Computed values

r²SCAN run on CdGa4P4S in R3m, at 300 K finished: median MFP of heat-carrying phonons = 140 nm, thermal-conductivity-weighted median phonon group velocity = 2.6 km s⁻¹, median τph (heat carriers) = 57 ps
r²SCAN run on Zn2TeO5 in C2/c, at 600 K finished: median MFP of heat-carrying phonons = 4.9 nm, thermal-conductivity-weighted median phonon group velocity = 2.6 km s⁻¹, median τph (heat carriers) = 1.7 ps
r²SCAN run on monoclinic ZnAl2Se2S2 in C2, no. 5, at 600 kelvin finished: median MFP of heat-carrying phonons = 68 nm, thermal-conductivity-weighted median phonon group velocity = 2.8 km s⁻¹, median τph (heat carriers) = 22 ps
r²SCAN run on double perovskite Ba2ScSbO6, at 600 kelvin finished: median MFP of heat-carrying phonons = 29 nm, thermal-conductivity-weighted median phonon group velocity = 3.2 km s⁻¹, median τph (heat carriers) = 6.5 ps
r2SCAN+rVV10 run on rhombohedral platinum disulfide (PtS2) in R-3m, no. 166, at 600 kelvin finished: median MFP of heat-carrying phonons = 160 nm, thermal-conductivity-weighted median phonon group velocity = 3.2 km s⁻¹, median τph (heat carriers) = 34 ps
r2SCAN+rVV10 run on orthorhombic K3ScP2 in Ibam, no. 72, at 300 kelvin finished: median MFP of heat-carrying phonons = 9.7 nm, thermal-conductivity-weighted median phonon group velocity = 2.1 km s⁻¹, median τph (heat carriers) = 5.0 ps
r²SCAN run on K2ZrGe2O7 in C2/c, at 600 K finished: median MFP of heat-carrying phonons = 3.3 nm, thermal-conductivity-weighted median phonon group velocity = 2.6 km s⁻¹, median τph (heat carriers) = 1.4 ps
r2SCAN+rVV10 run on monoclinic germanium phosphide in C2/m, no. 12, at 300 kelvin finished: median MFP of heat-carrying phonons = 110 nm, thermal-conductivity-weighted median phonon group velocity = 2.5 km s⁻¹, median τph (heat carriers) = 37 ps
r²SCAN run on trigonal Ni2In3 in P-3m1, no. 164, at 300 kelvin finished: median MFP of heat-carrying phonons = 20 nm, thermal-conductivity-weighted median phonon group velocity = 2.2 km s⁻¹, median τph (heat carriers) = 8.1 ps
r2SCAN+rVV10 run on orthorhombic Pb15TiO17 in Pmm2, no. 25, at 300 kelvin finished: median MFP of heat-carrying phonons = 25 nm, thermal-conductivity-weighted median phonon group velocity = 1.5 km s⁻¹, median τph (heat carriers) = 18 ps
r2SCAN+rVV10 run on hexagonal SrCuSb in P6_3/mmc, no. 194, at 300 kelvin finished: median MFP of heat-carrying phonons = 26 nm, thermal-conductivity-weighted median phonon group velocity = 2.1 km s⁻¹, median τph (heat carriers) = 13 ps
r²SCAN run on half-Heusler VCoGe, at 300 kelvin finished: median MFP of heat-carrying phonons = 57 nm, thermal-conductivity-weighted median phonon group velocity = 3.5 km s⁻¹, median τph (heat carriers) = 14 ps
r²SCAN run on cubic Co5FeS8 in F-43m, no. 216, at 600 kelvin finished: median MFP of heat-carrying phonons = 48 nm, thermal-conductivity-weighted median phonon group velocity = 3.3 km s⁻¹, median τph (heat carriers) = 12 ps
r2SCAN+U run on monoclinic Fe2PdO5 in C2/c, no. 15, at 300 kelvin finished: median MFP of heat-carrying phonons = 56 nm, thermal-conductivity-weighted median phonon group velocity = 3.5 km s⁻¹, median τph (heat carriers) = 13 ps
r²SCAN run on monoclinic calcium metaniobate (CaNb2O6) in C2/m, no. 12, at 600 kelvin finished: median MFP of heat-carrying phonons = 8.8 nm, thermal-conductivity-weighted median phonon group velocity = 3.2 km s⁻¹, median τph (heat carriers) = 2.7 ps
r2SCAN+rVV10 run on monoclinic Ba2CaGa2P4 in C2/m, no. 12, at 600 kelvin finished: median MFP of heat-carrying phonons = 14 nm, thermal-conductivity-weighted median phonon group velocity = 2.3 km s⁻¹, median τph (heat carriers) = 5.8 ps
r²SCAN run on monoclinic Ag3SnP7 in P2_1/m, no. 11, at 600 kelvin finished: median MFP of heat-carrying phonons = 40 nm, thermal-conductivity-weighted median phonon group velocity = 2.4 km s⁻¹, median τph (heat carriers) = 12 ps
r²SCAN run on M′-neodymium tantalate, at 600 kelvin finished: median MFP of heat-carrying phonons = 14 nm, thermal-conductivity-weighted median phonon group velocity = 2.8 km s⁻¹, median τph (heat carriers) = 4.5 ps
r²SCAN run on monoclinic Pb2UTeO8 in P2_1/c, no. 14, at 300 kelvin finished: median MFP of heat-carrying phonons = 18 nm, thermal-conductivity-weighted median phonon group velocity = 1.8 km s⁻¹, median τph (heat carriers) = 11 ps
r²SCAN run on triclinic Ge2B2O5 in P1, no. 1, at 300 kelvin finished: median MFP of heat-carrying phonons = 49 nm, thermal-conductivity-weighted median phonon group velocity = 3.0 km s⁻¹, median τph (heat carriers) = 15 ps
r2SCAN+U run on monoclinic CaCrO(PO4) in C2/c, no. 15, at 600 kelvin finished: median MFP of heat-carrying phonons = 2.2 nm, thermal-conductivity-weighted median phonon group velocity = 3.4 km s⁻¹, median τph (heat carriers) = 0.60 ps
r2SCAN+rVV10 run on monoclinic PtSnF6 in C2/m, no. 12, at 300 kelvin finished: median MFP of heat-carrying phonons = 9.4 nm, thermal-conductivity-weighted median phonon group velocity = 2.0 km s⁻¹, median τph (heat carriers) = 4.4 ps
r2SCAN+U run on double perovskite Ca2CrTaO6, at 600 kelvin finished: median MFP of heat-carrying phonons = 22 nm, thermal-conductivity-weighted median phonon group velocity = 3.5 km s⁻¹, median τph (heat carriers) = 5.0 ps
r²SCAN run on Na3GaS3 in P21/c, at 300 K finished: median MFP of heat-carrying phonons = 8.1 nm, thermal-conductivity-weighted median phonon group velocity = 2.2 km s⁻¹, median τph (heat carriers) = 3.2 ps